1. Sc5Se2 in C2/c, #15: r²SCAN width of the hyperbolic region 0.00 eV, absorptive part ε_2 of the interband dielectric function averaged from 800 to 2500 nm 29
2. BaMg6In2 in P4/mmm: r²SCAN width of the hyperbolic region 0.00 eV, absorptive part ε_2 of the interband dielectric function averaged from 800 to 2500 nm 41